DFT results

| crystal | symmetry | functional | remark | result | expt. |
|---|---|---|---|---|---|
| CSi11 | Pmm2 | GFN1-xTB (tight binding) | doubtful: so small a gap may close between the k-points | computed band gap 0.02 eV | - |
| titanium disulphide (TiS₂) | Ibam | r2SCAN+rVV10 | - | D_calc 2.29 g/cc; E_compound − E_competing phases 303 meV atom⁻¹; cohesive energy per atom 4.90 eV per atom | TiS2 (P-3m1): cohesive energy = 4.94 eV per atom (heats of formation); TiS2 (hexagonal, P-3m1): density = 3.22 g/cm³ |
| Zn₄KAs₃ | R3̄m | r2SCAN+rVV10 | - | D_calc 5.09 g/cc; cohesive energy per atom 2.47 eV per atom | - |
| Gd2Mn2I | P63/mmc | PET-OMat, quasi-harmonic to first order (on a structure that the potential relaxed and DFT didn't) | - | direction-averaged linear CTE at room temperature (MLIP) 19.7 ×10⁻⁶ K⁻¹; lattice thermal expansion coefficient (1/a)(da/dT) at room temperature with an ML potential 16.0 ×10⁻⁶ K⁻¹; linear thermal expansivity parallel to b at room temperature (machine-learned force field) 16.0 ×10⁻⁶ K⁻¹; thermal expansion coefficient along the c axis at room temperature from a machine-learned potential 27.1 ×10⁻⁶ K⁻¹ | - |
| AsPTe₃ | C2/m | DFT-r2SCAN | - | hole effective mass (harmonic mean over directions) 0.131 m0 | - |
| Th₂MgN₂S₂ | R3̄m | DFT-r2SCAN | - | magnetic moment 0.00 Bohr magnetons per atom | - |
| BiCuO2 | P21/m | DFT-PBE | - | D_calc 7.41 g/cc; E_compound − E_competing phases 14 meV atom⁻¹; cohesive energy per atom 3.96 eV per atom | - |
| SnK₂BrClI₄ | I4mm | DFT-PBEsol | - | heat of formation -1.14 eV per atom | - |